First-principles data

compound, theory, remark, result
Ir(111) on La2O3(0001) (A-type sesquioxide structure), r2SCAN+rVV10, this method failed a lab check: a work of adhesion's change between two substrates, work of separation 1.24 J/m²; work of adhesion (at most twice the metal's surface energy) 1.24 J/m²; contact angle 125 degrees
I4/mcm V5Si3(100) on an I-43d Cu15Si4(100) substrate, r2SCAN+rVV10, -, work of separation 3.96 J/m²; shortest distance across 2.23 Å; contact potential -0.97 eV
P3121 Te(10-10) on a P42/mnm SnO2(101) substrate, r2SCAN+rVV10, -, work of separation 0.48 J/m²; shortest distance across 2.14 Å; interface dipole -1.07 eV
R-3m GeSb2Te4(0001) on I4/mcm TlInTe2(100), r2SCAN+rVV10, -, work of separation 0.231 J/m²; shortest distance across 3.71 Å; interface dipole 0.00736 eV
"Fm-3m TiN(100) on a Cmce KO(010) substrate, coincidence cell 2", r2SCAN+rVV10, this method failed a lab check: work of separation, work of separation 0.425 J/m²
Cmcm ZrSi2(010) on an I41/amd In2S3(001) substrate, r2SCAN+rVV10, this method failed a lab check: work of separation, work of separation 2.03 J/m²
Cmcm ZrSi2(010) on a Fd-3m Gd2Ti2O7(100) substrate, r2SCAN+rVV10, this method failed a lab check: work of separation, work of separation 1.67 J/m²
P6/mmm ZrB2(0001) on a F-43m InP(111)B substrate, r2SCAN+rVV10, this method failed a lab check: work of separation, work of separation 3.72 J/m²
P42/mnm RuO2(101) on a P63/mmc V2AlC(0001) substrate, r2SCAN+rVV10, -, work of separation 5.14 J/m²; shortest distance across 1.77 Å; contact potential 0.425 eV
Im-3m Ta(100) on a Cmcm ZrSi2(010) substrate, r2SCAN+rVV10, -, work of separation 4.56 J/m²; shortest distance across 2.47 Å; contact potential -1.49 eV
Pnma Ca2Ge(001) on F-43m GaAs(111)B, r2SCAN+rVV10, -, work of separation 1.64 J/m²; shortest distance across 2.48 Å; interface dipole -1.59 eV
P63/mmc Ti(10-10) on a Cmcm HfGe2(001) substrate, r2SCAN+rVV10, -, work of separation 3.62 J/m²; shortest distance across 2.49 Å; contact potential -0.287 eV
Al(111)/β-gallia-structured Ga2O3(010), r2SCAN+rVV10, this method failed its lab check, work of separation 2.08 J/m²; work of adhesion (at most twice the metal's surface energy) 2.06 J/m²; contact angle 0 degrees
F-43m AlAs(110) on an I4/mmm Na2HgO2(110) substrate, r2SCAN+rVV10, -, work of separation 1.22 J/m²; shortest distance across 1.75 Å; interface dipole 2.80 eV
I23 Bi12GeO20(110) on R-3m KNdTe2(10-14), r2SCAN+rVV10, -, work of separation 0.65 J/m²; shortest distance across 2.27 Å; interface dipole -0.74 eV
P21/c Ag2SiS3(001) on I-42m Zr3GeO8(101), r2SCAN+rVV10, -, work of separation 0.96 J/m²; shortest distance across 2.26 Å; interface dipole 0.82 eV